[r2SCAN+rVV10] K3U2Se6 (potassium uranium selenide) (R-3c, no. 167): shear modulus of elasticity = 14 GPa, elastic modulus = 35 GPa
[r2SCAN+rVV10] C26H16N6 (P-1, no. 2): shear modulus of elasticity = 4.2 GPa, elastic modulus = 11.4 GPa, Poisson's ratio (μ) = 0.34, ρ_calc = 1.36 g cm⁻³, bulk modulus B = 11.3 GPa, elastic anisotropy (universal index) = 8.5
[r²SCAN] V5Ba2SbAs4 (I4/m, no. 87): shear modulus of elasticity = 25 GPa, elastic modulus = 63 GPa
[r²SCAN] ScAlZr2N2 (scandium aluminum zirconium nitride) (P6_3/mmc, no. 194): shear modulus of elasticity = 121 GPa, elastic modulus = 291 GPa
[r2SCAN+rVV10] Y7CoI12 (yttrium cobalt iodide) (R-3, no. 148): shear modulus of elasticity = 14.5 GPa, elastic modulus = 35.6 GPa, Poisson's ratio (μ) = 0.23, ρ_calc = 5.04 g cm⁻³, bulk modulus B = 21.6 GPa, elastic anisotropy (universal index) = 0.20
[r2SCAN+U] Cu2KH3P2O8F2 (C2/m, no. 12): shear modulus of elasticity = 26 GPa, elastic modulus = 66 GPa
[r²SCAN] YPtF7 (yttrium platinum fluoride) (P2_1/c, no. 14): shear modulus of elasticity = 32.6 GPa, elastic modulus = 82.1 GPa, Poisson's ratio (μ) = 0.26, ρ_calc = 5.51 g cm⁻³, bulk modulus B = 54.6 GPa, elastic anisotropy (universal index) = 2.3
[r²SCAN] strontium lanthanum aluminate (I4mm, no. 107): shear modulus of elasticity = 90 GPa, elastic modulus = 228 GPa
[r2SCAN+rVV10] C24H22Na2O12P4 (P-1, no. 2): shear modulus of elasticity = 10.4 GPa, elastic modulus = 27.8 GPa, Poisson's ratio (μ) = 0.34, ρ_calc = 1.81 g cm⁻³, bulk modulus B = 23.3 GPa, elastic anisotropy (universal index) = 4.9
[r2SCAN+rVV10] Cs3LaAc2S6 (cesium lanthanum actinium sulfide) (C2/m, no. 12): shear modulus of elasticity = 21.3 GPa, elastic modulus = 54.1 GPa, Poisson's ratio (μ) = 0.27, ρ_calc = 4.84 g cm⁻³, bulk modulus B = 39.4 GPa, elastic anisotropy (universal index) = 0.64
[r²SCAN] PrMn2Si2 (praseodymium manganese silicide) (I4/mmm, no. 139): shear modulus of elasticity = 68.9 GPa, elastic modulus = 165 GPa, Poisson's ratio (μ) = 0.20, ρ_calc = 5.65 g cm⁻³, bulk modulus B = 89.9 GPa, elastic anisotropy (universal index) = 0.08 [experiment: density 5.94 g/cm³ (ThCr2Si2 type, powder, 293 K, from lattice constants, neutron diffraction)]
[r²SCAN] Yb6Cu22Zn (R3m): shear modulus of elasticity = 39 GPa, elastic modulus = 104 GPa